r2SCAN+U gives Sm7ScMo6O30 (R-3) (temperature: 300) a maximum directional κL at 300 K from the r2SCAN+U phonon Boltzmann transport equation of 1.62 W/mK, an orientation-averaged κph at 300 K with all elements monoisotopic (Boltzmann transport, r2SCAN with a Hubbard U correction) of 1.52 W/mK, a 4-phonon to total scattering rate ratio τ_4ph⁻¹/τ_tot⁻¹ for heat-carrying modes (phonon BTE, r2SCAN+U, 300 K) of 20.1 %, a phonon mean free path at 50% cumulative lattice thermal conductivity at 300 K (BTE, r2SCAN+U) of 9.7 nm, a r2SCAN+U phonon thermal conductivity in the a direction at 300 K from Boltzmann transport theory of 1.47 W/mK and a lattice thermal conductivity along the b axis at 300 K (BTE, r2SCAN+U) of 1.47 W/mK.

HSE06 hybrid DFT gives L21 ZrFe₂Si a calculated Eg of 2.1 eV.

r2SCAN+rVV10 shifted to the HSE06 gap gives AuAgH₂F₈ (C2/m) a calculated onset–gap separation (E_onset − E_gap) of 0.05 eV, a direct absorption onset at α = 10 μm⁻¹ of 2.04 eV and an ideal solar cell efficiency for a 0.5 μm thick absorber with direct absorption only of 20.0 %.

r2SCAN meta-GGA predicts that ZnAgZr (P6̄m2) has a bulk modulus B of 110 GPa.